According to optB86b-vdW, SnICl in Pnma, No. 62 has a unit-cell volume of 372.6 Å³ and a number of atoms in the cell of 12.

At the vdW-DF2 level, zinc hexathiohypodiphosphate in C2/m, No. 12 shows a unit-cell volume (20 atoms) of 445.2 Å³.

At the r²SCAN+rVV10 level, Bi2Sn3Se6 in P-31m, No. 162 shows a unit-cell volume (Z = 1) of 319.6 Å³.

At the PET-OMat-S (machine-learned potential) level, GaAlNi3Ti in Pmm2, No. 25 (remark: doubtful) shows a unit-cell volume of 75.79 Å³ and a number of atoms in the cell of 6.

According to SG4, Ta4Ti3HfSi4 in Amm2, No. 38 has a unit-cell volume of 397.8 Å³ and a number of formula units Z of 2.

At the rSCAN level, PdSrP2O6 in R3, No. 146 shows a unit-cell volume (hexagonal axes) of 474.5 Å³, a number of atoms in the cell of 30 and a volume per atom of 15.82 Å³.

At the r²SCAN level, La4Ni3RuSi4 in P-4m2 shows a unit-cell volume of 246.4 Å³ and a number of atoms in the cell of 12.

According to PET-OMat-S (machine-learned potential), Rb3NbSe4 in I-42m has a unit-cell volume (Z = 2) of 751.1 Å³.